First-principles data

1. monoclinic Zn3Be2SiP2Se4 in Cm, no. 8: r²SCAN incompressibility 74 GPa
2. tetragonal HfTi4N4(001) surface in I4/m, no. 87, outermost layer HfTi4N4, subsurface HfTi4N4: r²SCAN shift of the outer N atoms toward the vacuum, relative to the slab midplane 0.10 angstrom, shift of the outer Ti atoms toward the vacuum, relative to the slab midplane -0.11 angstrom, shift of the outer Hf atoms toward the vacuum, relative to the slab midplane 0.00 angstrom
3. orthorhombic CaAg2GeS4 in I222, no. 23: r²SCAN 44 component of the elastic stiffness tensor in Voigt notation 9.5 GPa, 55 component of the elastic stiffness tensor in Voigt notation 9.9 GPa, 66 component of the elastic stiffness tensor in Voigt notation 11.8 GPa
4. LaMgZnGe2 in I-4m2: r²SCAN mean atomic volume 21.0 Å³/atom
5. triclinic CaPdVO5 in P-1, no. 2: r²SCAN mean atoms-in-molecules (AIM) charge on Ca 1.65 e, mean atoms-in-molecules (AIM) charge on Pd 1.31 e, mean atoms-in-molecules (AIM) charge on V 2.24 e, mean atoms-in-molecules (AIM) charge on O -1.04 e
6. tetragonal VCoIr2 in P4/mmm, no. 123: r²SCAN Neel temperature 332 K, mean-field estimate of the ordering temperature 439 K, maximum magnon velocity v_max 99 km s⁻¹
7. α-samarium in R-3m, no. 166: r2SCAN+D3 cell length a 3.649 angstrom, c lattice constant 26.221 angstrom; vs experimental value: a = 3.621, c = 26.25 Å (α-Sm (rhombohedral), 298 K, hexagonal cell)
8. monoclinic La2CuSiN in P21/m, no. 11: r²SCAN bare conduction-electron plasma energy Ep 2.20 eV, smallest principal Drude plasma energy ħω_p 1.34 eV, lowest plasmon energy ħω_pl 12.81 eV, solar absorptivity of the opaque material 59 %, luminous transmittance T_lum for a 10 nm thin film 43 %, width of the hyperbolic region 0.00 eV
9. beta-silicon nitride, O–O defect pair (O_{i}–O_{i}): HSE06 (remark: O_i–O_i(-4) may not be converged; O_i–O_i can rearrange into a lower defect; shallow levels aren't counted) lowest stable charge state -4 e
10. orthorhombic Ba2AgAs3 in Fmmm, no. 69: r2SCAN+rVV10 color coordinate L* 71, a* -3, b* 3, CIELAB chroma C* 4
11. orthorhombic NbPd2Ge3 in Pmc21, no. 26: r²SCAN heat of formation -0.41 eV/atom
12. tetragonal Ca2NiF6 in P42/mnm, no. 136: r2SCAN+U spin splitting between the valence band edges 0.25 eV, absolute difference between majority- and minority-spin CBM energies 0.63 eV